Simulation summary

| compound | functional | remark | density [g/cm³] | Young's modulus [GPa] | mean coordination of the cations | mean bond length [Å] | formation energy [eV/atom] |
|---|---|---|---|---|---|---|---|
| amorphous Hf47Zr40Al13 oxynitride with 28% N | r2SCAN+rVV10 | a learned potential made the glass | 7.313 | 149.995 | 5.864 | 2.105 | -3.035 |